4H-SiC channel with an a-Sc₀.₆Hf₀.₄O₁.₇ dielectric by DFT (r2SCAN) (remark: a learned potential made the glass) => density of the insulating layer 5.954 g/cm^3, optical permittivity of the dielectric 4.083